{"compound": "GaN covered by amorphous Si0.9Mg0.1O1.9", "method": "r2SCAN meta-GGA", "remark": "a learned potential made the glass", "density of the dielectric [g cm⁻³]": 2.335, "electronic contribution to the insulator's dielectric constant": 2.215}
{"compound": "4H-SiC covered by amorphous Zr0.7Tm0.3O1.85", "method": "r2SCAN meta-GGA", "remark": "a learned potential made the glass", "density of the dielectric [g cm⁻³]": 6.336, "electronic contribution to the insulator's dielectric constant": 4.289}
{"compound": "amorphous Si0.6Zn0.4O1.6 on monolayer WSe2", "method": "r2SCAN meta-GGA", "remark": "a learned potential made the glass; this method failed its lab check", "density of the dielectric [g cm⁻³]": 3.033, "electronic contribution to the insulator's dielectric constant": 2.444}
{"compound": "Ge covered by amorphous P2Si2O9", "method": "r2SCAN meta-GGA", "remark": "a learned potential made the glass; this method failed its lab check", "density of the dielectric [g cm⁻³]": 2.057, "electronic contribution to the insulator's dielectric constant": 2.039}
{"compound": "GaN covered by amorphous Mg0.6B0.4O1.2", "method": "r2SCAN meta-GGA", "remark": "a learned potential made the glass", "density of the dielectric [g cm⁻³]": 2.448, "electronic contribution to the insulator's dielectric constant": 2.427}
{"compound": "4H-SiC covered by amorphous Si0.8Sc0.2O1.9", "method": "r2SCAN meta-GGA", "remark": "a learned potential made the glass", "density of the dielectric [g cm⁻³]": 2.40, "electronic contribution to the insulator's dielectric constant": 2.38}
{"compound": "InP covered by amorphous Hf0.8Al0.2O1.9", "method": "r2SCAN meta-GGA", "remark": "a learned potential made the glass; this method failed its lab check", "density of the dielectric [g cm⁻³]": 7.823, "electronic contribution to the insulator's dielectric constant": 3.777}
{"compound": "4H-SiC covered by amorphous La0.6Ta0.4O1.9", "method": "r2SCAN meta-GGA", "remark": "a learned potential made the glass", "density of the dielectric [g cm⁻³]": 6.863, "electronic contribution to the insulator's dielectric constant": 4.043}
{"compound": "GaN covered by amorphous Ta0.6Si0.4O2.3", "method": "r2SCAN meta-GGA", "remark": "a learned potential made the glass", "density of the dielectric [g cm⁻³]": 5.04, "electronic contribution to the insulator's dielectric constant": 3.12}